1. Sc3IrGa2 in P4/mmm: DFT (r2SCAN) energy above hull 22 meV/atom, cohesive energy 4.96 eV/atom, states at Fermi level 0.40 per eV per atom, unenhanced Sommerfeld coefficient 5.70 mJ/(mol K²), density 7.20 g/cm³, formation energy with spin-orbit coupling -0.801 eV/atom
2. CuGa₂ with Ag substituted for 1 of the 7 Cu atoms and Pb for 3 of the 14 Ga atoms: DFT (r2SCAN) (remark: it fails the test of stability) volume change on forming from the elements -1.88 %, heat of formation 0.0316 eV/atom, energy above competing phases 0.096 eV/atom
3. Ba2Sr2Ca in Immm: DFT (r2SCAN) energy above hull 49 meV/atom, cohesive energy 1.92 eV/atom, states at Fermi level 0.48 per eV per atom, unenhanced Sommerfeld coefficient 5.60 mJ/(mol K²), density 2.86 g/cm³
4. aragonite-type EuCO₃: DFT (r2SCAN) isochoric heat capacity (50 K) 21.5 J/(mol K), isochoric heat capacity (100 K) 48.0 J/(mol K), isochoric heat capacity (200 K) 70.0 J/(mol K), isochoric heat capacity (298 K) 82.0 J/(mol K), isochoric heat capacity (600 K) 104.5 J/(mol K), isochoric heat capacity (1000 K) 115.5 J/(mol K)
5. ScY₂LaAs₄ in P2/m: r²SCAN+rVV10 energy above hull 62 meV/atom, cohesive energy 5.39 eV/atom, states at Fermi level 0.08 per eV per atom, unenhanced Sommerfeld coefficient 1.52 mJ/(mol K²), density 5.55 g/cm³
6. Cu₄MnHf in F4̄3m: DFT (r2SCAN) energy above hull 29 meV/atom, cohesive energy 4.32 eV/atom, states at Fermi level 0.64 per eV per atom, unenhanced Sommerfeld coefficient 9.06 mJ/(mol K²), density 9.89 g/cm³, formation energy with spin-orbit coupling -0.127 eV/atom
7. BaNi4O8 in R-3m: r²SCAN+U vibrational entropy (50 K) 17 J/(mol K), vibrational entropy (100 K) 51 J/(mol K), vibrational entropy (200 K) 130 J/(mol K), vibrational entropy (298 K) 209 J/(mol K), vibrational entropy (600 K) 396 J/(mol K), vibrational entropy (1000 K) 552 J/(mol K)
8. ZnKSb in P4/nmm: PET-OMAD-S (machine-learned potential) entropy at 298.15 K 132.54 J/(mol K)
9. ordered Sc₃AsTe₀.₅Se₁.₅ in C2/m: DFT (r2SCAN) energy above hull 37 meV/atom, cohesive energy 4.99 eV/atom, states at Fermi level 0.42 per eV per atom, unenhanced Sommerfeld coefficient 5.94 mJ/(mol K²), density 5.08 g/cm³, formation energy with spin-orbit coupling -1.678 eV/atom
10. Al₄CoSc₂Ge₂ in I4/mmm, biaxially strained by -3.6% in the (100) plane: PBEsol+DMFT electronic heat capacity coefficient γ 6.831 mJ/(mol K²)
11. CdY₂Ge₂ in P4/mbm: DFT (r2SCAN) isochoric heat capacity (50 K) 46.0 J/(mol K), isochoric heat capacity (100 K) 90.5 J/(mol K), isochoric heat capacity (200 K) 114.5 J/(mol K), isochoric heat capacity (298 K) 120.0 J/(mol K), isochoric heat capacity (600 K) 123.5 J/(mol K), isochoric heat capacity (1000 K) 124.5 J/(mol K)
12. HfCuTlSe₃ in Cmcm: DFT (r2SCAN) vibrational entropy (50 K) 54.0 J/(mol K), vibrational entropy (100 K) 119.4 J/(mol K), vibrational entropy (200 K) 209.4 J/(mol K), vibrational entropy (298 K) 265.8 J/(mol K), vibrational entropy (600 K) 369.0 J/(mol K), vibrational entropy (1000 K) 444.6 J/(mol K)
13. Co₂LaGeB in I4mm: DFT (r2SCAN) energy above hull 81 meV/atom, cohesive energy 5.11 eV/atom, states at Fermi level 0.53 per eV per atom, unenhanced Sommerfeld coefficient 6.20 mJ/(mol K²), density 7.40 g/cm³
14. Hf3NbC2N2 in Cmmm: PBEsol+DMFT electronic heat capacity coefficient γ 6.120 mJ/(mol K²)
15. CrMn₃O₆ in R3̄: r²SCAN+U vibrational entropy (50 K) 5 J/(mol K), vibrational entropy (100 K) 30 J/(mol K), vibrational entropy (200 K) 100 J/(mol K), vibrational entropy (298 K) 167 J/(mol K), vibrational entropy (600 K) 316 J/(mol K), vibrational entropy (1000 K) 437 J/(mol K)
16. CdIn2Se4 in P-42m: r²SCAN+rVV10 isochoric heat capacity (50 K) 73.5 J/(mol K), isochoric heat capacity (100 K) 126.7 J/(mol K), isochoric heat capacity (200 K) 159.6 J/(mol K), isochoric heat capacity (298 K) 167.3 J/(mol K), isochoric heat capacity (600 K) 172.9 J/(mol K), isochoric heat capacity (1000 K) 173.6 J/(mol K)
17. Sc7Ag2Te2 in Imm2: DFT (r2SCAN) energy above hull 32 meV/atom, cohesive energy 4.07 eV/atom, states at Fermi level 0.76 per eV per atom, unenhanced Sommerfeld coefficient 19.8 mJ/(mol K²), density 5.08 g/cm³, formation energy with spin-orbit coupling -0.572 eV/atom
18. Ni₂CuAgF₈ in Cmmm: DFT (r2SCAN) energy above hull 38 meV/atom, cohesive energy 3.81 eV/atom, states at Fermi level 0.30 per eV per atom, unenhanced Sommerfeld coefficient 8.5 mJ/(mol K²), density 5.10 g/cm³
19. CuY₂P₂O in C2/m: DFT (r2SCAN) isochoric heat capacity (50 K) 28.8 J/(mol K), isochoric heat capacity (100 K) 72.6 J/(mol K), isochoric heat capacity (200 K) 116.4 J/(mol K), isochoric heat capacity (298 K) 132.6 J/(mol K), isochoric heat capacity (600 K) 145.2 J/(mol K), isochoric heat capacity (1000 K) 148.2 J/(mol K)
20. Ni₄Pt₇ in P1̄, (100) facet, 4.5-Å-thick slab: PBEsol+DMFT electronic heat capacity coefficient γ 97.41 mJ/(mol K²)
21. In₂Te in Cmcm: r²SCAN+rVV10 energy above hull 41 meV/atom, cohesive energy 2.85 eV/atom, states at Fermi level 0.29 per eV per atom, unenhanced Sommerfeld coefficient 2.07 mJ/(mol K²), density 6.62 g/cm³, formation energy with spin-orbit coupling -0.248 eV/atom [experiment: In2Te (phase not stated): density = 6.47 g/cm³, formation enthalpy = -19 kcal/mol (298 K)]
22. AlInTi₂C in P4/mmm, fixed Sc₂InAlC cell: PBEsol+DMFT electronic heat capacity coefficient γ 15.470 mJ/(mol K²)
23. Ga₂CuLi₄ in R3̄m: r²SCAN, quasi-harmonic to first order, at constant pressure, with the electrons' part, if any heat capacity at constant pressure at 300 K by r2SCAN 161.0 J/(mol K)
24. ZrMg₂Sc in P4/mmm: DFT (r2SCAN) energy above hull 84 meV/atom, cohesive energy 3.26 eV/atom, states at Fermi level 0.86 per eV per atom, unenhanced Sommerfeld coefficient 8.08 mJ/(mol K²), density 3.41 g/cm³
25. MgSc₃N in Cm: DFT (r2SCAN) energy above hull 62 meV/atom, cohesive energy 4.56 eV/atom, states at Fermi level 0.67 per eV per atom, unenhanced Sommerfeld coefficient 7.90 mJ/(mol K²), density 3.02 g/cm³
26. Zn₃Rh₄Si in I4/mmm: DFT (r2SCAN) energy above hull 12 meV/atom, cohesive energy 4.50 eV/atom, states at Fermi level 0.27 per eV per atom, unenhanced Sommerfeld coefficient 5.12 mJ/(mol K²), density 10.15 g/cm³
27. VFe3Mn2Ge2N2 in Fmm2: PBEsol+DMFT electronic heat capacity coefficient γ 61.02 mJ/(mol K²)
28. Al₃IrNb₂ in P6₃/mmc: DFT (r2SCAN) energy above hull 0.0 meV/atom, cohesive energy 5.83 eV/atom, states at Fermi level 0.52 per eV per atom, unenhanced Sommerfeld coefficient 7.38 mJ/(mol K²), density 8.22 g/cm³, formation energy with spin-orbit coupling -0.702 eV/atom
29. amorphous Zn80Sn12Hf8 oxide: r²SCAN+rVV10 (remark: a learned potential made the glass) vibrational entropy at 300 K 2.74 k_B per atom, zero-point energy 60.0 meV/atom
30. RbMn5Se8 in C2/m: DFT (r2SCAN) energy above hull 16 meV/atom, cohesive energy 3.52 eV/atom, states at Fermi level 0.45 per eV per atom, unenhanced Sommerfeld coefficient 15.0 mJ/(mol K²), density 5.19 g/cm³
31. YCo3B2 in P6/mmm: PBEsol+DMFT electronic heat capacity coefficient γ 9.102 mJ/(mol K²) [experiment: Sommerfeld coefficient = 13.92 mJ/(mol K²) (specific heat)]
32. V₃TiC₄ in Pm3̄m: DFT (r2SCAN) mean linear thermal expansion coefficient at 300 K 6.874 10⁻⁶/K, mean Grüneisen parameter at 300 K 1.975, heat capacity at constant pressure at 300 K 142.72 J/(mol K), entropy at 298.15 K 112.08 J/(mol K)